According to r2SCAN, Y₆In₃O in Cmc2₁ has an E above hull of 104 meV atom⁻¹, an atomisation energy per atom of 4.46 eV per atom, a DOS(EF) of 0.51 per eV per atom, a bare electronic specific heat coefficient γ of 12.1 mJ/(mol K²) and a volumetric mass density of 5.43 g/cc.
According to r2SCAN, Ba₂Mo₁₅Se₁₉ in R3̄c has an E above hull of 0.0 meV atom⁻¹, an atomisation energy per atom of 4.63 eV per atom, a DOS(EF) of 0.52 per eV per atom, a bare electronic specific heat coefficient γ of 44.3 mJ/(mol K²) and a volumetric mass density of 6.48 g/cc.
At the r2SCAN level, Y₂Pt in C2/m shows an E above hull of 44 meV atom⁻¹, an atomisation energy per atom of 5.59 eV per atom, a DOS(EF) of 0.66 per eV per atom, a bare electronic specific heat coefficient γ of 4.62 mJ/(mol K²), a volumetric mass density of 7.85 g/cc and a ΔEf with SOC of -0.939 eV per atom.
At the r2SCAN+rVV10 level, In₁₂Sn₂Bi₇ in P6̄ shows an E above hull of 104 meV atom⁻¹, an atomisation energy per atom of 2.61 eV per atom, a DOS(EF) of 0.45 per eV per atom, a bare electronic specific heat coefficient γ of 22.1 mJ/(mol K²), a volumetric mass density of 8.44 g/cc and a ΔEf with SOC of 0.074 eV per atom.
At the r2SCAN level, Sr₂ScIr₄Ge₃ in P4̄m2 shows an E above hull of 43 meV atom⁻¹, an atomisation energy per atom of 5.53 eV per atom, a DOS(EF) of 0.42 per eV per atom, a bare electronic specific heat coefficient γ of 10.0 mJ/(mol K²), a volumetric mass density of 10.37 g/cc and a ΔEf with SOC of -0.727 eV per atom.
According to r2SCAN, Ti₂V₃B₆ in Cmmm has an E above hull of 62 meV atom⁻¹, an atomisation energy per atom of 6.41 eV per atom, a DOS(EF) of 0.24 per eV per atom, a bare electronic specific heat coefficient γ of 6.4 mJ/(mol K²) and a volumetric mass density of 5.17 g/cc.
According to r2SCAN, TaCoRhGa in F-43m has an E above hull of 38 meV atom⁻¹, an atomisation energy per atom of 5.75 eV per atom, a DOS(EF) of 0.14 per eV per atom, a bare electronic specific heat coefficient γ of 1.36 mJ/(mol K²), a volumetric mass density of 12.14 g/cc and a ΔEf with SOC of -0.505 eV per atom.
According to r2SCAN, CaPd₃Cu₂ in P6/mmm has an E above hull of 44 meV atom⁻¹, an atomisation energy per atom of 4.07 eV per atom, a DOS(EF) of 0.37 per eV per atom, a bare electronic specific heat coefficient γ of 5.16 mJ/(mol K²) and a volumetric mass density of 8.01 g/cc.
According to r2SCAN, NiIrSi in F4̄3m has an E above hull of 0.0 meV atom⁻¹, an atomisation energy per atom of 6.06 eV per atom, a DOS(EF) of 0.39 per eV per atom, a bare electronic specific heat coefficient γ of 2.73 mJ/(mol K²), a volumetric mass density of 11.49 g/cc and a ΔEf with SOC of -0.565 eV per atom.
At the r2SCAN level, SrPdCd₂ in Cmcm shows an E above hull of 0.0 meV atom⁻¹, an atomisation energy per atom of 2.53 eV per atom, a DOS(EF) of 0.55 per eV per atom, a bare electronic specific heat coefficient γ of 5.20 mJ/(mol K²) and a volumetric mass density of 7.23 g/cc.
At the r2SCAN level, Hf₂V₃Ru in P6₃/mmc shows an E above hull of 9 meV atom⁻¹, an atomisation energy per atom of 5.83 eV per atom, a DOS(EF) of 0.60 per eV per atom, a bare electronic specific heat coefficient γ of 8.52 mJ/(mol K²), a volumetric mass density of 10.5 g/cc and a ΔEf with SOC of -0.328 eV per atom.
At the r2SCAN level, Y₃NiSi₃ in C2/m shows an E above hull of 31 meV atom⁻¹, an atomisation energy per atom of 5.30 eV per atom, a DOS(EF) of 0.58 per eV per atom, a bare electronic specific heat coefficient γ of 9.59 mJ/(mol K²) and a volumetric mass density of 4.93 g/cc.